First-principles data

formula	symmetry	theory	result
Ca2MgGa7	P-4m2	DFT-r2SCAN	Mg quadrupolar coupling constant C_Q (absolute value) 6.44 MHz; highest nuclear quadrupole resonance frequency of magnesium 1.93 MHz
Ag3Sc(AsO4)2	C2/m	DFT-r2SCAN	effective mass of electrons 0.40 m_e